Calculated properties

- In2Ga2Te3S in Cm: PET-OMAD-S (machine-learned potential) (remark: doubtful: the cells may differ in a second way, such as a distortion that only some of them made, so their differences needn't come from the stated change) energy difference ΔE with respect to the Fmm2 ordered configuration -0.736 meV per atom